Simulation summary

r2SCAN predicts that Sr2Sb2O5 [Pnma] has an energy above the convex hull of 0.0 meV per atom, an atomization energy per atom of 4.85 eV per atom, a density ρ of 5.02 g/cm3 and a formation enthalpy with spin-orbit coupling of -2.305 eV per atom.